Calculated properties

TiFeRuSi (No. 216) by DFT (r2SCAN) -> bulk modulus K 254 GPa
Sr2ScRuO6 (No. 225) by HSEsol (remark: not the ground state) -> bulk modulus K 182 GPa
AgPSe4 (P-1) by r2SCAN+rVV10 -> bulk modulus K 15 GPa
SmCo2Ge2 (No. 139) by DFT (r2SCAN) -> bulk modulus K 118 GPa